Q: What does r²SCAN give for Li2Sr6Cr2ON8 (P-1)?
A: The quadrupole coupling size (Cr) is 3.88 MHz, the highest NQR line (Cr) is 2.05 MHz, the field gradient Vzz (O) is -2.85 ×10²¹ V/m², the field gradient's asymmetry (O) is 0.95, the quadrupole coupling size (O) is 1.77 MHz and the highest NQR line (O) is 0.471 MHz.

Task: estimate the r²SCAN result for Ga₃Zr₇Hf₃Sb₃ (P6̄2m).
Answer: quadrupole coupling size (Ga) 26.2 MHz, highest NQR line (Ga) 14.6 MHz, field gradient Vzz (Sb) -10.2 ×10²¹ V/m², field gradient's asymmetry (Sb) 0.73, quadrupole coupling size (Sb) 134 MHz and highest NQR line (Sb) 37.0 MHz

Q: What does r2SCAN+rVV10 give for La2AsBr2 (P-3m1)?
A: The quadrupole coupling size (As) is 6.78 MHz, the highest NQR line (As) is 3.39 MHz, the field gradient Vzz (Br) is -1.17 ×10²¹ V/m², the field gradient's asymmetry (Br) is 0.00, the quadrupole coupling size (Br) is 8.73 MHz and the highest NQR line (Br) is 4.37 MHz.

Task: estimate the r²SCAN result for PtMgBaGe₂ (I4̄m2).
Answer: quadrupole coupling size (Mg) 0.589 MHz, highest NQR line (Mg) 0.177 MHz, field gradient Vzz (Ge) -11.1 ×10²¹ V/m², field gradient's asymmetry (Ge) 0.60, quadrupole coupling size (Ge) 52.8 MHz and highest NQR line (Ge) 8.54 MHz

Q: What does r²SCAN give for MnVCAs (P3̄m1)?
A: The quadrupole coupling size (Mn) is 10.2 MHz, the highest NQR line (Mn) is 2.97 MHz, the field gradient Vzz (As) is -9.85 ×10²¹ V/m², the field gradient's asymmetry (As) is 0.32, the quadrupole coupling size (As) is 74.1 MHz and the highest NQR line (As) is 37.7 MHz.

Task: estimate the r²SCAN result for HfInH (P-6m2).
Answer: quadrupole coupling size (In) 432 MHz, highest NQR line (In) 72.0 MHz, field gradient Vzz (H) -1.03 ×10²¹ V/m², field gradient's asymmetry (H) 0.00, quadrupole coupling size (H) 0.071 MHz and highest NQR line (H) 0.054 MHz

Task: estimate the r2SCAN+rVV10 result for C15H18ClNO4S (P21).
Answer: quadrupole coupling size (S) 45.5 MHz, highest NQR line (S) 24.0 MHz, field gradient Vzz (Cl) 35.1 ×10²¹ V/m², field gradient's asymmetry (Cl) 0.12, quadrupole coupling size (Cl) 69.3 MHz and highest NQR line (Cl) 34.7 MHz

Task: estimate the r²SCAN result for PtPdMg₂ (I4/mmm).
Answer: quadrupole coupling size (Pd) 75.9 MHz and highest NQR line (Pd) 22.8 MHz

Task: estimate the r²SCAN result for AlCu₇La₂ (P4̄m2).
Answer: quadrupole coupling size (Al) 4.04 MHz and highest NQR line (Al) 1.21 MHz

Q: What does r2SCAN+U give for MgV₂O₁₀P₂ (C2)?
A: The quadrupole coupling size (V) is 14.2 MHz, the highest NQR line (V) is 3.04 MHz, the field gradient Vzz (P) is 1.57 ×10²¹ V/m² and the field gradient's asymmetry (P) is 0.79.

Task: estimate the r²SCAN result for Cu₂Rh₄Y₂B (I4/mmm).
Answer: quadrupole coupling size (Cu) 5.86 MHz, highest NQR line (Cu) 2.93 MHz, field gradient Vzz (B) 1.07 ×10²¹ V/m², field gradient's asymmetry (B) 0.00, quadrupole coupling size (B) 1.05 MHz and highest NQR line (B) 0.524 MHz

Q: What does r²SCAN give for Ni₄BaSb₂ (R3̄m)?
A: The quadrupole coupling size (Sb) is 126 MHz and the highest NQR line (Sb) is 37.7 MHz.

Task: estimate the r²SCAN result for CaCu4As3 (P4/mmm).
Answer: quadrupole coupling size (Cu) 5.08 MHz and highest NQR line (Cu) 2.70 MHz

Task: estimate the r²SCAN result for Pd₂NiSc₅ (Pbam).
Answer: quadrupole coupling size (Pd) 122 MHz and highest NQR line (Pd) 34.8 MHz

Q: What does r²SCAN give for IrMn₃Ta₂ (R3̄m)?
A: The quadrupole coupling size (Mn) is 25.9 MHz and the highest NQR line (Mn) is 7.55 MHz.

Task: estimate the r²SCAN result for InTaTiC (P6̄m2).
Answer: quadrupole coupling size (Ta) 987 MHz, highest NQR line (Ta) 211 MHz, field gradient Vzz (C) 0.18 ×10²¹ V/m² and field gradient's asymmetry (C) 0.00

Q: What does r2SCAN+rVV10 give for Zn₂Ba₂Sb₂O (P6₃/mmc)?
A: The quadrupole coupling size (Sb) is 252 MHz, the highest NQR line (Sb) is 75.7 MHz, the field gradient Vzz (O) is 9.95 ×10²¹ V/m², the field gradient's asymmetry (O) is 0.00, the quadrupole coupling size (O) is 6.16 MHz and the highest NQR line (O) is 1.85 MHz.

Q: What does r2SCAN+rVV10 give for PaNa₂Rb₂Se₄ (C2/m)?
A: The quadrupole coupling size (Na) is 0.607 MHz and the highest NQR line (Na) is 0.304 MHz.

Q: What does r²SCAN give for GaCa₂Ge₂ (P4/mbm)?
A: The quadrupole coupling size (Ga) is 12.3 MHz, the highest NQR line (Ga) is 6.14 MHz, the field gradient Vzz (Ge) is -15.7 ×10²¹ V/m², the field gradient's asymmetry (Ge) is 0.23, the quadrupole coupling size (Ge) is 74.5 MHz and the highest NQR line (Ge) is 12.4 MHz.

Task: estimate the r2SCAN+rVV10 result for MgGdRbSe₃ (Cmcm).
Answer: quadrupole coupling size (Gd) 269 MHz, highest NQR line (Gd) 139 MHz, field gradient Vzz (Mg) -1.23 ×10²¹ V/m², field gradient's asymmetry (Mg) 0.12, quadrupole coupling size (Mg) 5.93 MHz and highest NQR line (Mg) 1.77 MHz

Q: What does r2SCAN+rVV10 give for K2PtAs2Se6 (P-3)?
A: The quadrupole coupling size (As) is 120 MHz, the highest NQR line (As) is 60.1 MHz, the field gradient Vzz (Se) is -38.5 ×10²¹ V/m² and the field gradient's asymmetry (Se) is 0.66.

Q: What does r²SCAN give for GaCoMnTi (Pmmm)?
A: The quadrupole coupling size (Mn) is 20.3 MHz, the highest NQR line (Mn) is 5.76 MHz, the field gradient Vzz (Co) is 3.44 ×10²¹ V/m², the field gradient's asymmetry (Co) is 0.50, the quadrupole coupling size (Co) is 35.0 MHz and the highest NQR line (Co) is 7.30 MHz.

Q: What does r2SCAN+rVV10 give for CaCsICl₂ (P4/mmm)?
A: The quadrupole coupling size (Ca) is 2.01 MHz, the highest NQR line (Ca) is 0.431 MHz, the field gradient Vzz (I) is 11.1 ×10²¹ V/m², the field gradient's asymmetry (I) is 0.00, the quadrupole coupling size (I) is 185 MHz and the highest NQR line (I) is 55.5 MHz.

Q: What does r²SCAN give for Sc₂Sr₃Si₃O₁₂ (Ia3̄d)?
A: The quadrupole coupling size (Sc) is 19.0 MHz, the highest NQR line (Sc) is 4.07 MHz, the field gradient Vzz (Si) is -1.38 ×10²¹ V/m², the field gradient's asymmetry (Si) is 0.00, the field gradient Vzz (O) is 6.29 ×10²¹ V/m² and the field gradient's asymmetry (O) is 0.28.

Task: estimate the r2SCAN+rVV10 result for C11H18Cl2N4OZn (P-1).
Answer: quadrupole coupling size (O) 8.49 MHz and highest NQR line (O) 2.31 MHz

Task: estimate the r²SCAN result for Ti2PdAl3 (P63/mmc).
Answer: quadrupole coupling size (Pd) 50.8 MHz, highest NQR line (Pd) 15.2 MHz, field gradient Vzz (Al) -0.84 ×10²¹ V/m², field gradient's asymmetry (Al) 0.36, quadrupole coupling size (Al) 2.98 MHz and highest NQR line (Al) 0.871 MHz

Q: What does r²SCAN give for GaBeF₅ (C2/c)?
A: The quadrupole coupling size (Ga) is 4.27 MHz and the highest NQR line (Ga) is 2.30 MHz.

Q: What does r²SCAN give for ScZr3N (P21/c)?
A: The quadrupole coupling size (N) is 0.269 MHz and the highest NQR line (N) is 0.217 MHz.

Task: estimate the r²SCAN result for VMnLa₂S₆ (P2₁/c).
Answer: quadrupole coupling size (Mn) 6.95 MHz, highest NQR line (Mn) 1.91 MHz, field gradient Vzz (V) -3.36 ×10²¹ V/m², field gradient's asymmetry (V) 0.70, quadrupole coupling size (V) 4.23 MHz and highest NQR line (V) 0.859 MHz

Task: estimate the r2SCAN+rVV10 result for PdCu₂Rb₂Br₆ (C2/m).
Answer: quadrupole coupling size (Cu) 48.4 MHz and highest NQR line (Cu) 24.4 MHz

Task: estimate the r²SCAN result for La4ZrSn3 (I4/mcm).
Answer: quadrupole coupling size (Zr) 10.7 MHz and highest NQR line (Zr) 3.20 MHz

Q: What does r²SCAN give for Hf4ZrC4 (I4/m)?
A: The quadrupole coupling size (Zr) is 85.1 MHz, the highest NQR line (Zr) is 25.5 MHz, the field gradient Vzz (C) is -0.73 ×10²¹ V/m² and the field gradient's asymmetry (C) is 0.72.